Computed values

r2SCAN gives wolframite-type MoZnO₄ a unit cell volume of 130.7 Å³ and a number of formula units Z of 2.
r2SCAN gives Cu (Fm-3m) a unit cell volume (4 atoms) of 46.34 Å³.
PET-OMat-S (machine-learned potential) predicts that Tl₂GeBr₃Cl₂I (Cm) has a unit cell volume (18 atoms) of 605.4 Å³.
optB88-vdW gives GaInNAs (P3m1) a unit cell volume (Z = 3) of 240.0 Å³.
PET-OMAD-S (machine-learned potential) predicts that the Ir-Pt compound Ir₃Pt (Cmmm) has a unit cell volume of 114.0 Å³ and a number of atoms in the cell of 8.
PET-OMat-S (machine-learned potential) predicts that AlGaNSb (Pmm2) has a unit cell volume (4 atoms) of 75.92 Å³.
r2SCAN gives the barium neodymium oxide Ba₃Nd₄O₉ (Cc) a unit cell volume (Z = 4) of 1086 Å³.
SG4 predicts that Ga₂In₂As₃Sb (Cmm2) has a unit cell volume of 427.9 Å³, a number of atoms in the cell of 16 and a volume per atom of 26.74 Å³.
r2SCAN gives SrBa₂SiO₅ (I4/mcm) a unit cell volume (36 atoms) of 578.8 Å³.
rev-vdW-DF2 gives Ta2WVSe8 (P3m1) a unit cell volume (12 atoms) of 255.6 Å³.
SevenNet-0 (machine-learned potential) gives brannerite-type V₂CuO₆ (C2/m) (remark: not the ground state) a unit cell volume (Z = 2) of 231.2 Å³.
r2SCAN+rVV10 gives the palladium iridium telluride PdIrTe₄ (P2/m) a unit cell volume of 147.4 Å³, a number of atoms in the cell of 6 and a volume per atom of 24.56 Å³.